With PBEsol, we obtain for thortveitite-type indium disilicate (In2Si2O7) a mean linear thermal expansion coefficient at 300 K of 2.172 10⁻⁶/K, a mean Grüneisen parameter at 300 K of 0.438, a heat capacity at constant pressure at 300 K of 189.5 J/(mol K) and an entropy at 298.15 K of 189.6 J/(mol K).